DFT results

r²SCAN gives Cu2Ge [I4/mmm, #139] an E_above_hull of 116 meV atom⁻¹, an energy of cohesion of 3.77 eV per atom, a DOS at E_F of 0.29 per eV per atom, an unenhanced Sommerfeld coefficient γ of 2.04 mJ/(mol K²) and a mass per unit volume of 8.39 g cm⁻³.

r²SCAN predicts that Sc3Pt2 [P-3m1] has an E_above_hull of 0.0 meV atom⁻¹, an energy of cohesion of 5.85 eV per atom, a DOS at E_F of 0.50 per eV per atom, an unenhanced Sommerfeld coefficient γ of 5.85 mJ/(mol K²), a mass per unit volume of 8.59 g cm⁻³ and a ΔE_f with SOC of -1.151 eV per atom.

r²SCAN predicts that Ca2AgAu4Ga3 [P-4m2, #115] has an E_above_hull of 39 meV atom⁻¹, an energy of cohesion of 3.46 eV per atom, a DOS at E_F of 0.39 per eV per atom, an unenhanced Sommerfeld coefficient γ of 9.3 mJ/(mol K²), a mass per unit volume of 9.52 g cm⁻³ and a ΔE_f with SOC of -0.551 eV per atom.

r2SCAN+rVV10 predicts that amorphous Zn63Ga22Si15 oxide (remark: a learned potential made the glass) has a phonon entropy at room temperature of 2.53 k_B per atom and a zero-point energy of 69.9 meV atom⁻¹.

r²SCAN predicts that Co3NiSi8 [Pm-3m, #221] has a molar heat capacity at constant volume at 50 K of 19 J/(mol K), a molar heat capacity at constant volume at 100 K of 90 J/(mol K), a molar heat capacity at constant volume at 200 K of 205 J/(mol K), a molar heat capacity at constant volume at 298 K of 251 J/(mol K), a molar heat capacity at constant volume at 600 K of 286 J/(mol K) and a molar heat capacity at constant volume at 1000 K of 294 J/(mol K).

r²SCAN gives Ni3Sn2 co-doped with Pt (6 of 12 Ni sites) and Bi (2 of 8 Sn sites) (remark: it fails the test of stability) a reaction volume change ΔV/V_0 (elements → compound) of -12.80 %, a ΔH_f of -0.3194 eV/atom and a decomposition energy (compound minus competing phases) of 0.0900 eV/atom.

r2SCAN, harmonic, at constant volume predicts that Ca4ZnO5 [R-3m] has a r2SCAN harmonic phonon heat capacity at 298 K of 209 J/(mol K).

r²SCAN predicts that LaAu8Al2 [P-1, #2] has an E_above_hull of 0.0 meV atom⁻¹, an energy of cohesion of 3.99 eV per atom, a DOS at E_F of 0.31 per eV per atom, an unenhanced Sommerfeld coefficient γ of 7.9 mJ/(mol K²), a mass per unit volume of 14.2 g cm⁻³ and a ΔE_f with SOC of -0.501 eV per atom.

r2SCAN+rVV10 gives stannite Cu2HgSiTe4 a molar heat capacity at constant volume at 50 K of 88.0 J/(mol K), a molar heat capacity at constant volume at 100 K of 144.8 J/(mol K), a molar heat capacity at constant volume at 200 K of 180.0 J/(mol K), a molar heat capacity at constant volume at 298 K of 189.6 J/(mol K), a molar heat capacity at constant volume at 600 K of 196.8 J/(mol K) and a molar heat capacity at constant volume at 1000 K of 198.4 J/(mol K).

PBEsol+DMFT gives YMn2P2 [I4/mmm, #139] an electronic heat capacity coefficient of 23.365 mJ/(mol K²).

r2SCAN+rVV10 predicts that AgInTe2 [I-42d] has a S_vib(50 K) of 43.6 J/(mol K), a S_vib(100 K) of 90.8 J/(mol K), a S_vib(200 K) of 152.4 J/(mol K), a S_vib(298 K) of 190.4 J/(mol K), a S_vib(600 K) of 259.2 J/(mol K) and a S_vib(1000 K) of 310.0 J/(mol K).

r2SCAN+rVV10 gives La2C [R-3m, #166] an E_above_hull of 0.0 meV atom⁻¹, an energy of cohesion of 5.61 eV per atom, a DOS at E_F of 0.60 per eV per atom, an unenhanced Sommerfeld coefficient γ of 4.23 mJ/(mol K²) and a mass per unit volume of 5.80 g cm⁻³.

r²SCAN predicts that YbRh6P4 [P-6, #174] has an E_above_hull of 35 meV atom⁻¹, an energy of cohesion of 5.34 eV per atom, a DOS at E_F of 0.79 per eV per atom, an unenhanced Sommerfeld coefficient γ of 20.6 mJ/(mol K²), a mass per unit volume of 9.73 g cm⁻³ and a ΔE_f with SOC of -0.954 eV per atom.

r2SCAN+rVV10 predicts that Sc5In2Bi2 [Cmce] has an E_above_hull of 0.0 meV atom⁻¹, an energy of cohesion of 4.18 eV per atom, a DOS at E_F of 0.55 per eV per atom, an unenhanced Sommerfeld coefficient γ of 11.61 mJ/(mol K²), a mass per unit volume of 6.55 g cm⁻³ and a ΔE_f with SOC of -0.671 eV per atom.

PBEsol+DMFT predicts that Ni4PdAl3 [P4/mmm, #123] has an electronic heat capacity coefficient of 12.688 mJ/(mol K²).

r²SCAN predicts that Li4RhPdCd2 [P-4m2] has an E_above_hull of 3 meV atom⁻¹, an energy of cohesion of 2.55 eV per atom, a DOS at E_F of 0.34 per eV per atom, an unenhanced Sommerfeld coefficient γ of 6.48 mJ/(mol K²) and a mass per unit volume of 6.14 g cm⁻³.